NH₄AlBP₂O₈(OH) (space group #14) by r²SCAN -> nearest neighbours (H–O) 0.96 Å, nearest neighbours (N–H) 1.02 Å, nearest neighbours (B–O) 1.45 Å, nearest neighbours (P–O) 1.51 Å, nearest neighbours (Al–O) 1.85 Å
Sr5Cu2O8 (space group I4/mmm) by r²SCAN -> electronic permittivity 4.58, ionic permittivity 9.34, refractive index 2.14, birefringence 0.345, reflectance below the gap 0.132, electronic polarisability 27.5 Å³ per formula unit
BaLuSi₄N₇ (space group #186) by r²SCAN -> energy above hull 0.0 meV/atom, cohesive energy 6.00 eV/atom, density 5.65 g/cm³
Ba2Sr5B4S13 (space group C2/c) by r²SCAN -> elastic constant (C46) 0.0 GPa
CrFe₂Zn (space group #35) by r²SCAN -> site moments (Cr) -0.55 μB, site moments (Zn) -0.03 μB
FePd₅ (space group #65) by GGA-PBEsol -> bulk modulus 201 GPa
tantalum borate (110) deposited on monoclinic alumina(100) by r²SCAN+rVV10 -> work of separation 0.753 J/m², shortest distance across 1.87 Å, interface dipole 0.255 eV
CuSnIrS₄ (space group #74), electrons by r²SCAN with spin–orbit coupling (remark: The undoped crystal's own electrons and holes change the coefficient by 10 μV/K or more up to 10¹⁸ per cm³ at 900 K, and the second set's often at heavier doping and lower temperature too. Those values hang on the gap, and on giving electrons and holes the same relaxation time. r2SCAN usually makes a gap too narrow. HSE06 gives these bands a gap of 1.54 eV) -> Seebeck coefficient at 600 K (doping 1e+18 per cm³) -502 μV/K, Seebeck coefficient at 600 K (doping 1e+19 per cm³) -307 μV/K, Seebeck coefficient at 600 K (doping 1e+20 per cm³) -143 μV/K, Seebeck coefficient at 600 K (doping 1e+21 per cm³) -84 μV/K
CdZn₂Te₃ (space group #157) by GGA-PBEsol -> elastic Debye temperature 196.5 K
Zr2RhZn2In6 (space group P4/mmm) by r²SCAN -> energy of formation -0.38 eV per atom
Cs₂CoSiO₄ (space group #36) by r²SCAN+U -> energy of formation -2.26 eV per atom
TaNb₂ (space group #65) by r²SCAN -> plasma frequency 7.60 eV, rms Fermi velocity 5.43 ×10⁵ m/s, resistivity times mean free path 4.94 ×10⁻¹⁶ Ω m², lowest plasma frequency 7.13 eV, highest plasma frequency 8.37 eV, resistivity times mean free path along best axis 4.07 ×10⁻¹⁶ Ω m²
Ru₃Si (space group #123) by PBEsol+DMFT at 600 K with a fixed double counting -> magnetic ions' share of the states at the poorer edge of the gap by DMFT, taken as 0 if there is no gap or a wide band sets it 0.00 %
Nb6AlSn (space group Pm-3) by OFR2 (remark: doubtful: the cell and its end members may not have kept one structure) -> energy of mixing from Nb3Al and Nb3Sn in the Pm-3n structure 5.852 meV/atom
CaMg₂Bi₂ (space group #164), Pm dopant on a Ca site (Pm(Ca)) by r²SCAN+rVV10 with HSE06 band edges (remark: further charges may be stable; 4f levels left out) -> transition level above valence band (+1/0) 0.94 eV, transition level below conduction band (+1/0) 0.18 eV
Mg₂Ir₆B (space group #225) by r²SCAN -> volume 13.9 Å³ per atom